First-principles data

Compound & Symmetry & System & Method & Result \\
\hline
tetragonal AgCu2O4 & I4_1/a, No. 88 & - & DFT-r2SCAN & resistivity–mean free path product along the worst axis 42.2 ×10⁻¹⁶ Ω m² \\
orthorhombic TaGaAl & Cmcm, No. 63 & - & DFT-r2SCAN & theoretical energy gap including spin-orbit interaction 0.00 eV \\
ZrCuSiAs-type LaZnAsO & - & Li on the Zn site, in the growth that favours it most & r2SCAN with HSE06 band edges & formation energy at the VBM for charge state 0 -0.01 eV; formation energy at the VBM for charge state -1 0.00 eV \\
cubic Fr2AgSbI6 & Fm-3m, No. 225 & - & r2SCAN+rVV10 & mean Bader charge on francium atoms 0.85 e; mean Bader charge on silver atoms 0.40 e; mean Bader charge on antimony atoms 1.01 e; mean Bader charge on iodine atoms -0.52 e \\